Simulation summary

According to DFT (LDA), rock-salt NaBr (space group Fm-3m) has a volume of the conventional unit cell of 197.1 Å³, a number of atoms in the cell of 8 and a volume per atom of 24.64 Å³. At the PET-OMAD-S (machine-learned potential) level, HfPtSiP (space group P4/nmm) shows a volume of the conventional unit cell (Z = 2) of 125.1 Å³ and a volume per atom of 15.64 Å³. At the DFT-r2SCAN level, CsBa$_2$La$_4$Al$_3$Ti$_2$Ta$_2$O$_{22}$ (space group #63) shows a volume of the conventional unit cell of 1901 Å³ and a number of atoms in the cell of 144. According to DFT-r2SCAN, the scandium manganese silicide ScMnSi (space group #189) has a volume of the conventional unit cell (9 atoms) of 148.1 Å³. At the PET-OMAD-S (machine-learned potential) level, HfNbCS (space group #187) shows a volume of the conventional unit cell (Z = 2) of 111.1 Å³. At the DFT-r2SCAN level, In4GaAs5 (space group R3m) shows a volume of the conventional unit cell (hexagonal axes) of 821.2 Å³, a number of atoms in the cell of 30 and a volume per atom of 27.37 Å³. According to DFT-r2SCAN, LaThMg4 (space group F-43m) has a volume of the conventional unit cell (Z = 4) of 649.9 Å³ and a volume per atom of 27.08 Å³. According to DFT-r2SCAN, TiTaSiGe (space group #25) has a volume of the conventional unit cell of 126.7 Å³ and a number of formula units Z of 2.